Computed values

Mn2 O5 Se1 (P1̄) / r2SCAN+U+rVV10 / magnetization M 0.00 Bohr magnetons per atom
Hg2 I6 Rb2 U1 (C2/m) / r2SCAN+rVV10 / magnetization M 0.00 Bohr magnetons per atom
Al9 Rh3 Y2 (Cmcm) / BEEF-vdW / magnetization M 0.00 Bohr magnetons per atom
BaCa2PuCl8 (P2/m) / r2SCAN+rVV10 / magnetization M 0.50 Bohr magnetons per atom
Fe1 O4 Yb1 (I4₁/amd) / r2SCAN+U / magnetization M 0.33 Bohr magnetons per atom
F6 Fe1 Li1 Ra1 (P312) / PBEsol / magnetization M 0.56 Bohr magnetons per atom
Ca4 N8 Th3 U1 (R3̄m) / r2SCAN / magnetization M 0.10 Bohr magnetons per atom
Ba3 Ir1 O6 (C2/m) / PBEsol (remark: not the ground state) / magnetization M 0.29 Bohr magnetons per atom